Simulation summary

Ba5Mo2N7 (space group P-1, triclinic), start: r²SCAN; G0W0@r²SCAN; least direct gap by G0W0 from r2SCAN 1.81 eV; excess of the least direct gap over the band gap by G0W0 from r2SCAN 0.03 eV